Simulation summary

Nb5Pt3 (space group Cmmm) by PET-MAD-S 1.6 (machine-learned potential) (remark: doubtful: it relaxed to a cell whose proportions differ from the given one's by over 8%) -> lowest optical phonon frequency at Γ (imaginary shown as negative) 70.06 cm^-1
AsGaHNa (space group P63mc) by r²SCAN -> lowest optical phonon frequency at Γ (imaginary shown as negative) 49.98 cm^-1